Crystal	Symmetry	Theory	Result
Ti₄Co₁₆Cu₃Ni	P4̄3m	PET-OMat-S (machine-learned potential)	unit cell volume 288.4 Å³; number of formula units Z 1
fcc Ag	-	LAK	unit cell volume (4 atoms) 77.45 Å³